First-principles data

| crystal | symmetry | theory | remark | result |
|---|---|---|---|---|
| rhombohedral Hg₄CdSeTe₄ | R3m | revPBE+D3(BJ) | - | volume of the conventional unit cell (hexagonal axes) 1011 Å³; number of formula units Z 3 |
| rhombohedral ordered Cd₀.₄Mg₀.₆S₀.₆Se₀.₄ | R3m | MS0 | - | volume of the conventional unit cell (hexagonal axes) 752.6 Å³; number of atoms in the cell 30; volume per atom 25.09 Å³ |
| tetragonal ordered RbMg₀.₅Cd₀.₅As | P4̄m2 | r2SCAN+rVV10 | - | volume of the conventional unit cell (6 atoms) 170.5 Å³ |
| Co5PtNi4 | P3m1 | PET-OMat-S (machine-learned potential) | - | volume of the conventional unit cell 115.0 Å³; number of atoms in the cell 10 |
| hexagonal ordered Hf₀.₅Ti₀.₅ | P6̄m2 | r2SCAN+rVV10 | - | volume of the conventional unit cell (2 atoms) 39.50 Å³; volume per atom 19.75 Å³ |
| C15 LuCo₂ | - | DFT-PBEsol | - | volume of the conventional unit cell 335.5 Å³; number of formula units Z 8 |
| Hf5NbC6 | C2/m | DFT-PBE | - | volume of the conventional unit cell 295.1 Å³; number of formula units Z 2 |
| trigonal Ca₃STe₂ | P3̄m1 | PET-OMat-S (machine-learned potential) | - | volume of the conventional unit cell 176.3 Å³; number of atoms in the cell 6 |
| ScZr2HgN | P4/mmm | DFT (r2SCAN) | - | volume of the conventional unit cell (Z = 1) 88.79 Å³; volume per atom 17.76 Å³ |
| NaTlFe2S4 | Cm | DFT (r2SCAN) | not the ground state; doubtful | volume of the conventional unit cell (16 atoms) 336.2 Å³; volume per atom 21.01 Å³ |
| CsAuSb | Cmcm | HSEsol | - | volume of the conventional unit cell 970.6 Å³; number of formula units Z 8 |
| LiPt | P63/mmc | DFT (r2SCAN) | - | volume of the conventional unit cell (4 atoms) 54.48 Å³ |